Computed values

the relaxation of a second structure type (r2SCAN) run on AgCuI2 (space group I-42d) finished: ΔE_g (DFT) for the transition to the α-NaFeO2-type phase = -1.05 eV, volume change on transformation to the α-NaFeO2-type structure = -16.5 %